Formula  Symmetry  Theory  Interband ε2 (3 eV)  Interband ε2 (5 eV)
AlRh3Ti2  No. 164  DFT (r2SCAN)  18  11
Au3CuMg4  No. 166  DFT (r2SCAN)  3.3  2.9